First-principles data

EuPo [Fm-3m] | hybrid DFT (HSE06) | maximum local spin moment 6.997 μ_B
TaHfVO6 [P42nm] | DFT (r2SCAN) | maximum local spin moment 1.826 μ_B
MoRb2OCl5 [I4mm], (110) plane strained biaxially by -1% | DFT (LDA) | maximum local spin moment 0.764 μ_B